## Nb2RuZn3 in P63/mmc
r2SCAN results
bulk modulus B: 176 GPa

## Er2CuGe4O12 in P-1
r2SCAN results
bulk modulus B: 103 GPa

## Y2ZnTiO6 in P2_1/c, monoclinic
r2SCAN results
bulk modulus B: 185 GPa

## WMoTeSe2S in P3m1
r2SCAN+rVV10 results
bulk modulus B: 51 GPa

## ordered BaAuSb0.5As0.5 in P-6m2, hexagonal
r2SCAN+rVV10 results
bulk modulus B: 57 GPa

## Fe3O2F4 in C2
r2SCAN+U results
bulk modulus B: 143 GPa

## Sr2PdPt2 in Immm, orthorhombic
r2SCAN results
bulk modulus B: 85 GPa

## Mg8Au2Al in Imm2
r2SCAN results
bulk modulus B: 59 GPa

## Nd2MoO4(SeO3)2 in P-1, triclinic
r2SCAN results
bulk modulus B: 72 GPa

## Nd5As2O10Cl in C2/m, monoclinic
r2SCAN results
bulk modulus B: 100 GPa

## Ca2MoF8 in C2/m, monoclinic
r2SCAN+U results
bulk modulus B: 38 GPa

## CsLi3Te2 in C2/m
r2SCAN results
bulk modulus B: 17 GPa

## Rh4PdPt3 in C2/m
r2SCAN results
bulk modulus B: 253 GPa

## Li2(OH)I in Pnma, orthorhombic
r2SCAN results
bulk modulus B: 17 GPa

## NbFeCo4 in F-43m, cubic
PET-OMat-S (machine-learned potential) results
bulk modulus B: 171 GPa

## Cs2NaInF6 in Fm-3m
r2SCAN results
bulk modulus B: 41 GPa

## SrPbS2 in P4/mmm, tetragonal
PET-OMat-S (machine-learned potential) results
bulk modulus B: 49 GPa

## GaSiTe3 in P-31m, trigonal
r2SCAN+rVV10 results
bulk modulus B: 30 GPa

## CaGd2O4 in Pnma, orthorhombic
r2SCAN results
bulk modulus B: 97 GPa

## CaAgP3O9 in P-1
r2SCAN results
bulk modulus B: 66 GPa

## V6Cr3Mn in P21/m, no spin
r2SCAN results
bulk modulus B: 230 GPa

## Cu2CdGeSeS3 in Cm, monoclinic
r2SCAN results
bulk modulus B: 74 GPa

## Ba6Bi4O in P4/mnc, tetragonal
r2SCAN+rVV10 results
bulk modulus B: 29 GPa

## CuNi3O6 in Cmmm, orthorhombic
r2SCAN results
bulk modulus B: 222 GPa

## HfNbSe2Te2 in P-3m1, trigonal
HSE06+D3(BJ) results
bulk modulus B: 46 GPa

## Mg2FeRuAs2 in C2/m, monoclinic
r2SCAN results
bulk modulus B: 100 GPa

## Pb2MgN6C6O6 in R-3, rhombohedral
MACE-MPA-0 (machine-learned potential) results
bulk modulus B: 71 GPa

## Na2HgSnSe4 in I-4, tetragonal
r2SCAN results
bulk modulus B: 26 GPa

## CsTaI6 in C2/c, monoclinic
r2SCAN+rVV10 results
bulk modulus B: 14 GPa

## Co3Al2B2 in Cmmm, orthorhombic
r2SCAN results
bulk modulus B: 205 GPa

## TaV4W in F-43m, cubic
r2SCAN results
bulk modulus B: 233 GPa

## Mg3CoO4 in R-3m, rhombohedral
r2SCAN+U results
bulk modulus B: 173 GPa